DFT results

Si2C5 [Pna2_1, orthorhombic] | r2SCAN, quasi-harmonic to first order, at constant pressure, with the electrons' part, if any | heat capacity at constant pressure at 300 K (r2SCAN): 109.9 J/(mol K)
Heusler Ru2MnSi [Fm-3m] | r2SCAN, quasi-harmonic to first order, at constant pressure, with the electrons' part, if any | heat capacity at constant pressure at 300 K (r2SCAN): 92.0 J/(mol K)